Simulation summary

strontium silver gallium silicide (SrAgGa₂Si) in Imm2 by r2SCAN → average Sr Bader charge 1.37 e, average Ag Bader charge -0.46 e, average Ga Bader charge -0.15 e, average Si Bader charge -0.61 e
samarium iron hydride (Sm₂Fe₁₇H₃) in R-3m by r2SCAN → average Sm Bader charge 1.53 e, average Fe Bader charge -0.09 e, average H Bader charge -0.52 e